First-principles data

compound	space group	case	theory	result
Hf3N	P6322	-	r²SCAN	shortest Hf–N bond length 2.23 Å
La3O3Sb	C2/m	Sb monovacancy	r2SCAN with HSE06 band edges	no. of unpaired e⁻ (charge +2) 1; no. of unpaired e⁻ (charge +1) 0.00